* PtAgCu6 (P4/mmm): AM05 unit cell volume (8 atoms) 100.0 Å³
* (NO2)8(PClF5)(PF6)7 (Amm2): HSE06+D3 cell volume (160 atoms) 2054 Å³
* F (P63/m): HSE06+D3 (remark: doubtful: two programs disagree under rVV10) unit cell volume (12 atoms) 210.6 Å³
* D022 VAl₃: r²SCAN unit cell volume (Z = 2) 115.5 Å³, volume per atom 14.44 Å³
* Ba2ZrTiO6 (P4mm): PBEsol unit cell volume (10 atoms) 137.0 Å³, volume per atom 13.70 Å³
* HfNb2C3 (C2/m): PBE unit cell volume (Z = 4) 279.6 Å³, volume per atom 11.65 Å³
* orthorhombic Mg₂Cd₄S₅Se (Pmm2): MACE-MPA-0 (machine-learned potential) volume of the unit cell (12 atoms) 245.1 Å³
* hexagonal TiGe (P6₃/mmc): PET-OMAD-S (machine-learned potential) cell volume 83.72 Å³, number of atoms in the cell 4, volume per atom 20.93 Å³
* monoclinic Ca₂MnGaF₉ (P2₁): PBE+U unit-cell volume (Z = 2) 360.9 Å³
* orthorhombic La₃NpO₈ (Cmcm): r²SCAN unit cell volume 718.1 Å³, number of formula units Z 4
* Fr5Br2I3 (C2/m): r²SCAN+D3(BJ)-ATM conventional cell volume 1135 Å³, number of formula units Z 2
* monoclinic La₄YAu₂Bi (C2/m): r²SCAN+rVV10 unit cell volume (Z = 4) 963.8 Å³, volume per atom 30.12 Å³
* hexagonal SnReS₂Te₂ (P6̄m2): PBE+D3(BJ) volume of the unit cell (6 atoms) 137.0 Å³
* monoclinic Al₂S₂Te (C2/m): r²SCAN+D3(BJ) unit cell volume (Z = 4) 476.0 Å³
* CaZnO2 (R3m): WC cell volume (hexagonal axes, 12 atoms) 173.3 Å³, volume per atom 14.44 Å³
* tetragonal SrHfO₃ (P4/mbm): PBEsol cell volume V (Z = 2) 135.5 Å³, volume per atom 13.55 Å³
* hexagonal CsRbCd₂I₆ (P6₃/mmc): r²SCAN+rVV10 unit-cell volume 828.8 Å³, number of formula units Z 2
* orthorhombic Ag₂PbGeS₄ (Aem2): PBEsol cell volume V 758.3 Å³, number of atoms in the cell 32, volume per atom 23.70 Å³
* tetragonal SiGe₃ (P4̄m2): PET-MAD-S 1.6 (machine-learned potential) conventional cell volume (4 atoms) 88.49 Å³, volume per atom 22.12 Å³
* rhombohedral HgGaSbTe (R3m): r²SCAN+rVV10 unit-cell volume (hexagonal axes) 376.1 Å³, number of formula units Z 3
* trigonal AlVW (P3m1): MACE-MPA-0 (machine-learned potential) unit cell volume 44.05 Å³, number of atoms in the cell 3, volume per atom 14.68 Å³
* Ca4Te3Se (Pm-3m): SevenNet-l3i5 (machine-learned potential) cell volume V (8 atoms) 249.4 Å³
* rhombohedral Ni₂Be₃Si (R3m): r²SCAN unit cell volume (hexagonal axes) 162.9 Å³, number of atoms in the cell 18, volume per atom 9.050 Å³
* A15 Zr₃Au: r²SCAN volume of the unit cell (Z = 2) 167.3 Å³, volume per atom 20.92 Å³
* rhombohedral NpNbC₂ (R3̄m): r²SCAN conventional cell volume (hexagonal axes, Z = 3) 157.3 Å³
* WMoP2Br2 (P-6m2): PBE+D3(BJ) conventional cell volume 107.7 Å³, number of formula units Z 1
* tetragonal HfO₂: r²SCAN+rVV10 unit cell volume 65.08 Å³, number of formula units Z 2
* orthorhombic NaTiCl₄ (Fmmm): r²SCAN unit-cell volume 1253 Å³, number of atoms in the cell 48
* monoclinic ZrO₂ (P2₁/c): PET-OMat-S (machine-learned potential) conventional cell volume (12 atoms) 144.5 Å³
* tetragonal LiInV₂O₆ (P4/mmm): PBEsol volume of the conventional unit cell (Z = 1) 104.7 Å³, volume per atom 10.47 Å³
* Ba2ZrNbO6 (P4/mmm): PET-MAD-S 1.6 (machine-learned potential) unit-cell volume 143.2 Å³, number of formula units Z 1
* wurtzite InAs (P6₃mc): PET-OMat-S+D3(BJ) (machine-learned potential) volume of the conventional unit cell 114.4 Å³, number of formula units Z 2